[r²SCAN] ordered CoGe0.5Si0.5 (P21): states at the Fermi level per eV per atom of its element (Co 3d) = 0.32, states at the Fermi level per eV per atom of its element (Ge 4s) = 0.008, states at the Fermi level per eV per atom of its element (Ge 4p) = 0.041, states at the Fermi level per eV per atom of its element (Si 3p) = 0.040